First-principles data

Calculations on Hf$_{2}$Hg in I4/mmm, No. 139 with r2SCAN yield a modulus of elasticity in shear of 55.8 GPa, a Young's modulus E of 145 GPa, a Poisson's ratio σ of 0.30, a mass density of 14.3 g cm⁻³, an incompressibility K of 123 GPa and a Ranganathan–Ostoja-Starzewski anisotropy index of 2.2.
With r2SCAN, we obtain for Ca$_{2}$GeS$_{3}$ in Immm, No. 71 a DOS effective mass m$_{d}$* of the conduction band of 1.2 m_e, an effective density of states in the conduction band at 300 K of 3.1e+19 cm⁻³, a spacing of the two lowest CBs of 1.63 eV, an effective hole mass of 0.46 m_e, a hole DOS effective mass of 3.0 m_e and a N$_{v}$ at 300 K of 1.3e+20 cm⁻³.